DFT results

monoclinic gallium oxide, N atom occupying an O lattice site complexed with an Al atom occupying a Ga lattice site; HSE06 (remark: Al_Ga–N_O(+4) has rearranged away from the named sites; the host may rearrange around Al_Ga–N_O(+4)); association energy (Al_Ga⁰ + N_O⁺⁴ ⇌ (Al_Ga-N_O)⁺⁴, energy cost of separating the pair) -0.14 eV
InGaP₂ (001) [P4̄m2] [zincblende (100)]/ZnSiAs₂ (100) [I4̄2d] interface, lattice match 4; HSE06 (remark: not checked against measurements); valence band offset of InGaP₂ with respect to ZnSiAs₂ -0.25 eV; conduction band offset of InGaP₂ with respect to ZnSiAs₂ -0.14 eV
Eu₅Bi₃ (P6₃/mcm); r2SCAN+rVV10; mean Bader charge on europium atoms 1.10 e; mean Bader charge on bismuth atoms -1.84 e
Sr₂Pt₂Zn₃ (C2/m); r2SCAN; electric field gradient Vzz at Sr -8.23 ×10²¹ V/m²; asymmetry parameter of the electric field gradient at Sr 0.40; Sr NQCC (absolute value) 60.7 MHz; Sr NQR frequency ν_NQR (highest line) 9.99 MHz
Ba₂PdAg₃Sb₄ (P4̄m2); r2SCAN+rVV10; 5p-projected electron count per Ba site in the occupied bands 6.0; centroid of the occupied Ba 5p PDOS (EF = 0) -13.73 eV; 4d-projected electron count per Pd site in the occupied bands 9.5; centroid of the occupied Pd 4d PDOS (EF = 0) -2.73 eV; 4d-projected electron count per Ag site in the occupied bands 9.8; centroid of the occupied Ag 4d PDOS (EF = 0) -5.21 eV
Ba2PdGe (R3m), (11-20) surface, 6.7 Å film; vdW-DF3-opt1; density of electronic states g(E) within roughly 0.2 eV on either side of the Fermi level 1.075 states/eV per atom
catangasite (CTGS), holes; r2SCAN+SOC (remark: The holes are so heavy that they may hop rather than move in bands, which the calculation assumes); Seebeck coefficient α for a doping density of 1e+18/cm³ at 900 K 882 μV K⁻¹; Seebeck coefficient α for a doping density of 1e+19/cm³ at 900 K 684 μV K⁻¹; Seebeck coefficient α for a doping density of 1e+20/cm³ at 900 K 486 μV K⁻¹; Seebeck coefficient α for a doping density of 1e+21/cm³ at 900 K 286 μV K⁻¹
K₃Ho₂YO₆ (C2/m); r2SCAN; 3p-projected electron count per K site in the occupied bands 6.0; K 3p-band center vs. VBM (occupied states) -12.20 eV; 5d-projected electron count per Ho site in the occupied bands 1.3; Ho 5d-band center vs. VBM (occupied states) -1.63 eV; 4d-projected electron count per Y site in the occupied bands 1.2; Y 4d-band center vs. VBM (occupied states) -1.59 eV